{"formula": "MgZrO3", "sg": "R-3", "xc": "HSE06", "E (HSE06) [GPa]": 199, "modulus of rigidity (G) [GPa]": 77, "bulk modulus [GPa]": 156, "G_min [GPa]": 55.7, "minimum thermal conductivity κ_min [W/(m K)]": 1.689}
{"formula": "BaNi6Cr6GeO18", "sg": "R-3", "xc": "HSE06", "E (HSE06) [GPa]": 254, "shear modulus calculated with the HSE06 hybrid functional [GPa]": 102, "bulk modulus [GPa]": 169}